| compound | symmetry | functional | result |
|---|---|---|---|
| Ge5 S4 Te1 | #12 | HSEsol | cell volume 410.9 Å³; number of formula units Z 2 |
| Ho2Mg3Ga6Al9 | R-3m | r²SCAN | cell volume (hexagonal axes, 60 atoms) 1078 Å³ |
| Br4 F1 Li5 | #166 | PET-MAD-S 1.6 (machine-learned potential) | cell volume (hexagonal axes, Z = 3) 535.6 Å³; volume per atom 17.85 Å³ |
| SrMg2(PO4)2 | P-3 | r²SCAN | cell volume (Z = 1) 186.0 Å³; volume per atom 14.31 Å³ |
| NiCuCd2Zn2 | Amm2 | r2SCAN+rVV10 | cell volume 348.0 Å³; number of atoms in the cell 24 |
| O2 Pb1 S1 Ti1 | #99 | GGA-PBEsol | cell volume (5 atoms) 82.05 Å³; volume per atom 16.41 Å³ |
| lanthanum copper zinc phosphide (LaCuZnP2) | #156 | r²SCAN | cell volume 96.70 Å³; number of atoms in the cell 5 |
| CsInSiO4 | C2221 | r2SCANh | cell volume 1033 Å³; number of formula units Z 8; volume per atom 18.44 Å³ |